formula	symmetry	system	theory	remark	result
Mn$_3$Pd$_3$Pt$_2$	Cmmm, orthorhombic	-	DFT (r2SCAN)	-	formation enthalpy -0.6 eV per atom
LiWBr$_6$	C2/m, monoclinic	-	r2SCAN+U+rVV10	-	in-plane conduction-band effective mass 2.1 mₑ; n-type DOS effective mass 6.0 mₑ; N$_c$ at 300 K 3.7e+20 cm⁻³; gap to the next-higher conduction band in the same spin channel 0.10 eV; hole eff. mass 3.4 mₑ; hole mass m$_h$ along the layers 3.4 mₑ
Pt$_8$Ge	I4/mmm, tetragonal	-	PET-OMat-S (machine-learned potential)	-	single-crystal elastic constant C11 314.8 GPa; single-crystal elastic constant C12 161.3 GPa; single-crystal elastic constant C13 205.4 GPa; single-crystal elastic constant C33 247.7 GPa; single-crystal elastic constant C44 40.89 GPa
Ga4Al2N3P3	C222	-	DFT-PBEsol	-	min. optical phonon freq. at Γ (imag. as negative) 115.3 cm-1
IrWSe5	P21/m	-	r2SCAN+rVV10	-	average volume per atom 21 Å^3/atom
La3Pd4Sn7	C2/m	-	DFT (r2SCAN)	-	elastic constant C$_{44}$ 34.9 GPa; elastic constant C$_{55}$ 23.0 GPa; elastic constant C$_{66}$ 31.8 GPa; elastic constant C$_{15}$ -9.2 GPa; elastic constant C$_{25}$ 1.7 GPa; elastic constant C$_{35}$ 0.2 GPa
VW$_4$Cr$_3$	P4/mmm, tetragonal	-	DFT (r2SCAN)	-	N_3d(E$_F$) of V in states/(eV·V atom) 0.97; N_5d(E$_F$) of W in states/(eV·W atom) 0.27; N_3d(E$_F$) of Cr in states/(eV·Cr atom) 0.58
RbLaVS$_4$	P$\bar{1}$, triclinic	-	r2SCAN+rVV10 shifted to the HSE06 gap	-	refractive index for 589 nm light polarised at an angle of 35° to the a-axis 1.95; n (λ = 589 nm, E at 53° to c) 2.30; n (λ = 589 nm, E at 45° to c) 2.73
LaCu$_2$SnSb	P4/nmm, tetragonal	-	DFT (r2SCAN)	-	calculated E$_g$ (with SOC) 0.00 eV
strontium astatide	P$\bar{3}$m1, trigonal	-	r2SCAN shifted to the HSE06 gap with spin–orbit coupling	-	direct optical absorption onset E$_{onset}$ at 1 μm⁻¹ 3.01 eV; calculated E$_{onset}$ − E$_g$ 0.13 eV; direct optical absorption onset E$_{onset}$ at 10 μm⁻¹ 3.93 eV; direct optical absorption coefficient α at λ = 589 nm 0.00 per μm; theoretical maximum power conversion efficiency of a 0.5 μm thick solar cell from direct absorption 4.6 %
BaMg$_3$Sn$_2$	C2/m, monoclinic	-	DFT (r2SCAN)	-	Sn a-axis RMS displacement at 298 K 0.104 Å; rms displacement of Sn along the b axis at 298 K 0.105 Å; root-mean-square displacement of tin along the c axis at 298 K 0.108 Å
K$_2$CoS$_2$	Ibam, orthorhombic	-	r2SCAN+rVV10	-	specific heat at constant volume at 298 K 0.582 J/(g K)
tetragonal WSi2	I4/mmm	-	DFT (r2SCAN)	-	average phonon frequency of the W atoms 172 cm-1; average phonon frequency of the Si atoms 335 cm-1
Na$_2$Ag$_2$HfTe$_4$	C2/m, monoclinic	-	r2SCAN+rVV10	-	Na-site V$_{zz}$ 0.46 ×10²¹ V/m²; asymmetry parameter of the electric field gradient at Na 0.32; unsigned quadrupole coupling constant (QCC) of Na 1.16 MHz; highest ν$_{NQR}$(Na) 0.588 MHz; Ag-site V$_{zz}$ 0.60 ×10²¹ V/m²; asymmetry parameter of the electric field gradient at Ag 0.01
Ga3Al2P4As	R3m	+1% biaxial strain in the (0001) plane	DFT (r2SCAN)	-	average volume per atom 21 Å^3/atom
BaMg$_2$Bi$_2$	P$\bar{3}$m1, trigonal	K$_{Ba}$, at the chemical potential limit most favorable to the defect	r2SCAN+rVV10 with HSE06 band edges	-	formation energy (E$_F$ = E$_g$/2) -0.16 eV
BaCuN	P4$_2$/mmc, tetragonal	-	DFT (r2SCAN)	-	N_5d(E$_F$) of Ba in states/(eV·Ba atom) 0.079; N_3d(E$_F$) of Cu in states/(eV·Cu atom) 0.095; N_2p(E$_F$) of N in states/(eV·N atom) 0.25
BaSb$_2$Te$_4$	Fdd2, orthorhombic	-	r2SCAN+rVV10	-	⟨V$_{Bader}$⟩(Ba) 28.4 Å³; ⟨V$_{Bader}$⟩(Sb) 28.4 Å³; ⟨V$_{Bader}$⟩(Te) 42.4 Å³
ferroelectric orthorhombic zirconium dioxide	-	Be$_{Zr}$	r2SCAN with HSE06 band edges	further charges may be stable	E$_{ZPL}$ (electron capture, initial charge 0) 3.56 eV
GaAl2P3	Cc	(33-1) surface	DFT (r2SCAN)	-	specific surface energy 1.0 J m-2
C$_4$H$_{14}$Cl$_2$NO$_8$Sm	P2$_1$, monoclinic	-	hybrid DFT (HSE06)	-	electronic dielectric constant 2.47; refractive index (RI) 1.57; n$_{max}$ − n$_{min}$ 0.053; normal-incidence reflectance below the band gap 0.049; electronic polarizability 23.8 Å³ per formula unit
LiHCl$_2$	Cm, monoclinic	-	r2SCAN+rVV10	-	in-plane conduction-band effective mass 0.61 mₑ; n-type DOS effective mass 0.52 mₑ; N$_c$ at 300 K 9.3e+18 cm⁻³; spacing of the two lowest CBs 1.97 eV; hole eff. mass 1.6 mₑ; hole mass m$_h$ along the layers 4.3 mₑ
Au$_2$InGaSe$_4$	I$\bar{4}$, tetragonal	-	r2SCAN+rVV10	-	total DOS at the Fermi energy calculated with SOC 0.007 per eV per atom
1T-hafnium disulphide	P$\bar{3}$m1, trigonal	V$_{S}^{0}$, S-rich regime	r2SCAN+rVV10	-	formation energy of the unrelaxed defect 4.62 eV; change in net magnetisation 0.0 μ_B
Rb$_2$Zr$_3$OF$_{12}$	R$\bar{3}$m, rhombohedral	-	DFT (r2SCAN)	-	E above hull 0.0 meV per atom; E$_{coh}$ per atom 5.66 eV per atom; mass per unit volume 4.43 g/cm^3
RbMnCl$_2$F	P4/mmm, tetragonal	-	r2SCAN+U shifted to the HSE06 gap	-	ordinary index n$_o$ at 589 nm (E ⊥ c) 1.73; refractive index n$_c$ at 589 nm 1.64
C$_{36}$H$_{26}$N$_8$	P$\bar{1}$, triclinic	-	r2SCAN+rVV10 shifted to the HSE06 gap	-	calculated E$_{onset}$ − E$_g$ 0.26 eV; direct optical absorption onset E$_{onset}$ at 10 μm⁻¹ 2.80 eV; direct optical absorption coefficient α at λ = 589 nm 0.00 per μm; theoretical maximum power conversion efficiency of a 0.5 μm thick solar cell from direct absorption 6.6 %
Ba$_2$ScNpS$_6$	P2$_1$/c, monoclinic	-	r2SCAN+rVV10 shifted to the HSE06 gap	-	n (λ = 589 nm, E at 15° to c) 2.96; refractive index for 589 nm light polarised at an angle of 50° to the a-axis 3.15; real part of the refractive index for E ∥ b at 589 nm 3.23
SrAs$_2$O$_6$	P6$_3$/mcm, hexagonal	n-type conduction	r2SCAN with spin–orbit coupling	-	thermoelectric power (TEP) at 300 K with doping of 1e+18 per cubic centimetre -400 uV/K; thermoelectric power (TEP) at 300 K with doping of 1e+19 per cubic centimetre -209 uV/K; thermoelectric power (TEP) at 300 K with doping of 1e+20 per cubic centimetre -68 uV/K
CaNiRuO$_6$	C2, monoclinic	-	hybrid DFT (HSE06)	-	calculated minimum vertical gap between the valence and conduction bands 1.29 eV
cesium bromate	R3m, rhombohedral	n-type conduction	HSE06 with spin–orbit coupling	-	thermoelectric power (TEP) at 600 K with doping of 1e+18 per cubic centimetre -601 uV/K; thermoelectric power (TEP) at 600 K with doping of 1e+19 per cubic centimetre -404 uV/K; thermoelectric power (TEP) at 600 K with doping of 1e+20 per cubic centimetre -222 uV/K; thermoelectric power (TEP) at 600 K with doping of 1e+21 per cubic centimetre -99 uV/K
Mg$_3$WP$_4$	P$\bar{6}$m2, hexagonal	-	r2SCAN+rVV10	-	magnetic moment 0.0 μB/atom